Task: estimate the r2SCAN+rVV10 result for Cr₂S₂IBr (Pmm2, No. 25) (at 600 K).
Answer: median phonon group velocity (heat-carrying modes, minimum-κ direction) 0.87 km/s and median lifetime of phonons carrying heat along the worst-conducting direction 12 ps

Q: What does r2SCAN+rVV10 give for NbS₂Cl₂ (C2/m, No. 12) (at 600 K)?
A: The median vg of heat-carrying phonons along the κ_max direction is 2.9 km/s and the median lifetime of the phonons responsible for heat conduction along the easiest heat-flow direction is 7.0 ps.

Task: estimate the r²SCAN result for SrBiO2Br (Cmcm) (at 600 K).
Answer: median vg of heat-carrying phonons along the κ_max direction 1.9 km/s and median lifetime of the phonons responsible for heat conduction along the easiest heat-flow direction 3.3 ps

Q: What does r²SCAN give for Ca₃AlAs₃ (Pnma, No. 62) (at 600 K)?
A: The median vg of heat-carrying phonons along the κ_max direction is 1.8 km/s and the median lifetime of the phonons responsible for heat conduction along the easiest heat-flow direction is 2.7 ps.